Computed values

- Cl4 Na2 Ti1 (Pbam, #55), at T = 300 K: r2SCAN+U frequency below which phonons contribute 50% of κL in 100 nm grains 60 cm-1, frequency below which phonons contribute 90% of κL in 100 nm grains 178 cm-1
- MgPdTeO6 (P-31c), at 600 K: r2SCAN frequency below which phonons contribute 50% of κL in 100 nm grains 114 cm-1, frequency below which phonons contribute 90% of κL in 100 nm grains 198 cm-1
- O12 Te1 Tl6 (R-3, #148), at T = 300 K: r2SCAN frequency below which phonons contribute 50% of κL in 100 nm grains 46 cm-1, frequency below which phonons contribute 90% of κL in 100 nm grains 333 cm-1
- In2 O9 Sc4 (P-3c1, #165), at T = 600 K: r2SCAN frequency below which phonons contribute 50% of κL in 100 nm grains 78 cm-1, frequency below which phonons contribute 90% of κL in 100 nm grains 221 cm-1
- Bi2 O5 Sr2 (P2₁/m, #11), at T = 600 K: r2SCAN frequency below which phonons contribute 50% of κL in 100 nm grains 41 cm-1, frequency below which phonons contribute 90% of κL in 100 nm grains 169 cm-1
- Tb3FeAlS7 (P63), at 300 K: r2SCAN frequency below which phonons contribute 50% of κL in 100 nm grains 41 cm-1, frequency below which phonons contribute 90% of κL in 100 nm grains 176 cm-1
- ordered ZnTe₀.₂Se₀.₈ (I-4m2, #119), at T = 300 K: r2SCAN frequency below which phonons contribute 50% of κL in 100 nm grains 61 cm-1, frequency below which phonons contribute 90% of κL in 100 nm grains 118 cm-1
- AuP (Imma), at 600 K: r2SCAN frequency below which phonons contribute 50% of κL in 100 nm grains 67 cm-1, frequency below which phonons contribute 90% of κL in 100 nm grains 223 cm-1
- Ba1 Ni1 O5 Tb2 (Immm, #71), at T = 300 K: r2SCAN+U frequency below which phonons contribute 50% of κL in 100 nm grains 77 cm-1, frequency below which phonons contribute 90% of κL in 100 nm grains 296 cm-1
- LuBiO4 (C2/c), at 300 K: r2SCAN frequency below which phonons contribute 50% of κL in 100 nm grains 73 cm-1, frequency below which phonons contribute 90% of κL in 100 nm grains 317 cm-1
- Nb2 O8 Zn1 Zr1 (P2, #3), at T = 600 K: r2SCAN frequency below which phonons contribute 50% of κL in 100 nm grains 78 cm-1, frequency below which phonons contribute 90% of κL in 100 nm grains 363 cm-1
- As4 Hf1 Ni3 Pd1 Ti2 (Pm, #6), at T = 600 K: r2SCAN frequency below which phonons contribute 50% of κL in 100 nm grains 56 cm-1, frequency below which phonons contribute 90% of κL in 100 nm grains 103 cm-1
- Ba2TeF2 (I4/mmm), at 300 K: r2SCAN+rVV10 frequency below which phonons contribute 50% of κL in 100 nm grains 64 cm-1, frequency below which phonons contribute 90% of κL in 100 nm grains 202 cm-1
- N2 S3 Y4 (C2/m, #12), at T = 600 K: r2SCAN frequency below which phonons contribute 50% of κL in 100 nm grains 82 cm-1, frequency below which phonons contribute 90% of κL in 100 nm grains 199 cm-1
- PdSiSe3 (C2/m), at 300 K: r2SCAN+rVV10 frequency below which phonons contribute 50% of κL in 100 nm grains 69 cm-1, frequency below which phonons contribute 90% of κL in 100 nm grains 132 cm-1
- As3 Cd2 Sb1 Sn2 (C2, #5), at T = 600 K: r2SCAN+rVV10 frequency below which phonons contribute 50% of κL in 100 nm grains 36 cm-1, frequency below which phonons contribute 90% of κL in 100 nm grains 101 cm-1
- Zr2Pd2GaSb (I-42d), at 600 K: r2SCAN frequency below which phonons contribute 50% of κL in 100 nm grains 79 cm-1, frequency below which phonons contribute 90% of κL in 100 nm grains 141 cm-1
- Mg1 O5 Zr2 (Cmcm, #63), at T = 600 K: r2SCAN frequency below which phonons contribute 50% of κL in 100 nm grains 84 cm-1, frequency below which phonons contribute 90% of κL in 100 nm grains 360 cm-1
- Li8PbO6 (R-3), at 300 K: r2SCAN frequency below which phonons contribute 50% of κL in 100 nm grains 73 cm-1, frequency below which phonons contribute 90% of κL in 100 nm grains 269 cm-1
- Cr2 Mg1 S8 V2 (Imm2, #44), at T = 300 K: r2SCAN frequency below which phonons contribute 50% of κL in 100 nm grains 58 cm-1, frequency below which phonons contribute 90% of κL in 100 nm grains 158 cm-1
- Mn3OF5 (C2/m), at 300 K: r2SCAN+U frequency below which phonons contribute 50% of κL in 100 nm grains 82 cm-1, frequency below which phonons contribute 90% of κL in 100 nm grains 199 cm-1
- Ga4 Sb2 Se1 Sn1 (I-42m, #121), at T = 600 K: r2SCAN+rVV10 frequency below which phonons contribute 50% of κL in 100 nm grains 50 cm-1, frequency below which phonons contribute 90% of κL in 100 nm grains 100 cm-1
- O5 Pd1 Sr1 V1 (P-1, #2), at T = 600 K: r2SCAN frequency below which phonons contribute 50% of κL in 100 nm grains 66 cm-1, frequency below which phonons contribute 90% of κL in 100 nm grains 467 cm-1
- Na₃VO₄·3H₂O (R3, #146), at T = 300 K: r2SCAN frequency below which phonons contribute 50% of κL in 100 nm grains 72 cm-1, frequency below which phonons contribute 90% of κL in 100 nm grains 185 cm-1